First-principles data

Ti5Mo in Cmmm, on the lattice of V5Mo
functional: r2SCAN
lowest q = 0 optical phonon frequency ν_opt (minus sign if imaginary): 87.33 cm^-1

Sn2ZnO2Cl2 in #12
functional: rVV10
lowest q = 0 optical phonon frequency ν_opt (minus sign if imaginary): 69.70 cm^-1

NbTe2 in P63/mmc
functional: optB88-vdW
remark: doubtful: the pseudopotential, basis or grid may have caused an error
lowest q = 0 optical phonon frequency ν_opt (minus sign if imaginary): -25.69 cm^-1

Al3AsSb2 in #119, uniaxial strain ε = +3% along [001]
functional: PBEsol
lowest q = 0 optical phonon frequency ν_opt (minus sign if imaginary): 59.61 cm^-1
Tr(κL)/3 at 300 K: 28.19 W/(m·K)
phonon thermal conductivity κph in the plane normal to c at 300 K: 30.27 W/(m·K)
directionally averaged lattice thermal conductivity at 300 K without isotope scattering: 28.71 W/(m·K)

Zr6Cr3Ir2Au in #65
functional: SevenNet-0 (machine-learned potential)
lowest q = 0 optical phonon frequency ν_opt (minus sign if imaginary): 32.61 cm^-1

HfZr3Hg2 in #99
functional: r2SCAN
lowest q = 0 optical phonon frequency ν_opt (minus sign if imaginary): 61.10 cm^-1

MgBePH in P3m1
functional: r2SCAN
lowest q = 0 optical phonon frequency ν_opt (minus sign if imaginary): 167.7 cm^-1

VCrNi8 in #83, (001)-plane biaxial strain: +1.2%
functional: PBEsol
lowest q = 0 optical phonon frequency ν_opt (minus sign if imaginary): 156.2 cm^-1

YCd2SbO6 in #146, cell parameters taken from YCd2BiO6
functional: SevenNet-0 (machine-learned potential)
lowest q = 0 optical phonon frequency ν_opt (minus sign if imaginary): 75.36 cm^-1

Cd2HgZnSe3S in #25, (001)-plane biaxial strain: +1.2%
functional: PET-MAD-S 1.6 (machine-learned potential)
lowest q = 0 optical phonon frequency ν_opt (minus sign if imaginary): 26.47 cm^-1

Nb5Pb in #65
functional: r2SCAN
lowest q = 0 optical phonon frequency ν_opt (minus sign if imaginary): 84.42 cm^-1

MgZnSSe in P63mc, at 1 GPa
functional: PBEsol
lowest q = 0 optical phonon frequency ν_opt (minus sign if imaginary): 37.97 cm^-1
Tr(κL)/3 at 300 K: 11.84 W/(m·K)
phonon thermal conductivity κph in the plane normal to c at 300 K: 13.69 W/(m·K)
c-axis component of the lattice thermal conductivity tensor at 300 K: 8.151 W/(m·K)
directionally averaged lattice thermal conductivity at 300 K without isotope scattering: 12.32 W/(m·K)

L12 Co3Pt
functional: EAM (force field)
lowest q = 0 optical phonon frequency ν_opt (minus sign if imaginary): 150.4 cm^-1

TaNbSi in #69
functional: PBEsol
lowest q = 0 optical phonon frequency ν_opt (minus sign if imaginary): 111.5 cm^-1
electron-phonon coupling constant λ: 0.326
mean free path le of conduction electrons at 300 K: 5.004 nm

BaO in #194
functional: rev-vdW-DF2
lowest q = 0 optical phonon frequency ν_opt (minus sign if imaginary): 82.44 cm^-1

ZnHgSe2 in #8, +2% [001] uniaxial strain, lateral dimensions fixed
functional: PBEsol
lowest q = 0 optical phonon frequency ν_opt (minus sign if imaginary): 21.00 cm^-1

GaB3As3Sb in Cm
functional: PET-OMat-S (machine-learned potential)
lowest q = 0 optical phonon frequency ν_opt (minus sign if imaginary): 69.51 cm^-1

Ge3SSe5 in #156, cell parameters taken from Sn3SSe5
functional: rVV10
lowest q = 0 optical phonon frequency ν_opt (minus sign if imaginary): -32.82 cm^-1

MgHgSn2As3P in #1, (001)-plane biaxial strain: +2.25%
functional: PET-OMat-S (machine-learned potential)
lowest q = 0 optical phonon frequency ν_opt (minus sign if imaginary): 38.67 cm^-1

Be3ZnS2Se2 in R3m
functional: PET-OMAD-S (machine-learned potential)
lowest q = 0 optical phonon frequency ν_opt (minus sign if imaginary): 61.05 cm^-1

Ga4PSb3 in #156, cell parameters taken from In4PSb3
functional: r2SCAN
lowest q = 0 optical phonon frequency ν_opt (minus sign if imaginary): 40.33 cm^-1

SeF4 in #4, P = 2 GPa
functional: rVV10
lowest q = 0 optical phonon frequency ν_opt (minus sign if imaginary): 25.96 cm^-1

Ca3NbN3 in #63
functional: PBEsol
lowest q = 0 optical phonon frequency ν_opt (minus sign if imaginary): 39.20 cm^-1
Tr(κL)/3 at 300 K: 6.082 W/(m·K)
directionally averaged lattice thermal conductivity at 300 K without isotope scattering: 6.112 W/(m·K)

Zn4Te3Se in Amm2
functional: r2SCAN
lowest q = 0 optical phonon frequency ν_opt (minus sign if imaginary): 13.35 cm^-1
mean high-frequency relative permittivity: 7.071
polarization-averaged long-wavelength refractive index: 2.659